Calculated properties

Q: What does r²SCAN+rVV10 give for C16H18NPS2 in P-1?
A: The n-type DOS effective mass is 8.1 m₀, the N$_c$ at 300 K is 5.8e+20 cm⁻³, the energy separation between the two lowest conduction bands is 0.00 eV, the hole effective mass m$_h$* is 9.9 m₀, the hole DOS effective mass is 7.6 m₀ and the N$_v$ at 300 K is 5.2e+20 cm⁻³.

Task: estimate the r2SCAN result for IrLi$_4$O$_6$Pt in No. 5.
Answer: n-type DOS effective mass 23 m₀, N$_c$ at 300 K 2.8e+21 cm⁻³, gap to the next-higher conduction band in the same spin channel 1.62 eV, hole effective mass m$_h$* 7.2 m₀, hole DOS effective mass 13 m₀ and N$_v$ at 300 K 1.1e+21 cm⁻³

Q: What does r²SCAN+rVV10 give for CaCeBr6 in C2/m?
A: The n-type DOS effective mass is 41 m₀, the N$_c$ at 300 K is 6.7e+21 cm⁻³, the energy separation between the two lowest conduction bands is 0.09 eV, the hole effective mass m$_h$* is 2.9 m₀, the in-plane hole effective mass is 2.3 m₀ and the hole DOS effective mass is 4.4 m₀.